First-principles data

derived from DFT (r2SCAN) gives BaDyCuTe3 (Cmcm, no. 63) (remark: 4f levels left out) a r2SCAN mean-field band gap underlying one-shot GW of 0.81 eV.
r2SCAN gives TiVMo4 (C2/m, no. 12) (remark: metallic, and in good metals electrons carry most of the heat) a Pugh's ductility index (B/G) of 2.40, a longitudinal speed of sound of 6.29 km s⁻¹, a shear sound velocity of 3.26 km s⁻¹, an average sound velocity of 3.65 km s⁻¹, a Debye temp. of 439 K and an amorphous limit of the lattice thermal conductivity of 1.2 W/m·K.
HSE06 gives RbSrPdF6 (Imma, no. 74) a computed VBM–CBM gap of 3.32 eV.
r2SCAN+rVV10 predicts that Na2AgCeBr8 (P-1, no. 2) has an energy above the convex hull of 36 meV per atom, an energy of cohesion of 3.17 eV per atom and a ρ of 4.20 g/cc.